First-principles data

NbZrSi2 (Pmmm) by PBE => volume of the conventional unit cell 68.19 Å³, number of atoms in the cell 4
SnAg2Cu (I4/mmm) by LDA => volume of the conventional unit cell (8 atoms) 129.6 Å³
Ni3Sc (P63/mmc) by r2SCAN => volume of the conventional unit cell 100.5 Å³, number of atoms in the cell 8
W2Ta (P63/mmc) by PBEsol => volume of the conventional unit cell (12 atoms) 204.7 Å³
NaPo (P4/mmm) by r2SCAN+rVV10 => volume of the conventional unit cell (2 atoms) 59.84 Å³
fcc gold by vdW-DF2 => volume of the conventional unit cell (4 atoms) 82.82 Å³, volume per atom 20.71 Å³
orthorhombic BeSiN2 (Pna21) by HSE06 => volume of the conventional unit cell (Z = 4) 132.5 Å³, volume per atom 8.280 Å³
GaB2P3 (P3m1) by PBEsol => volume of the conventional unit cell (6 atoms) 84.82 Å³
Pd8Hf (I4/mmm) by r2SCAN+SOC => volume of the conventional unit cell (Z = 2) 275.8 Å³
ZnPtPd2 (P4/mmm) by r2SCAN => volume of the conventional unit cell (4 atoms) 57.84 Å³, volume per atom 14.46 Å³
NaAgGa2Te4 (I-4) by WC => volume of the conventional unit cell (16 atoms) 507.4 Å³, volume per atom 31.72 Å³
Sr2PtH6 (Cmce) by r2SCAN => volume of the conventional unit cell 434.9 Å³, number of formula units Z 4, volume per atom 12.08 Å³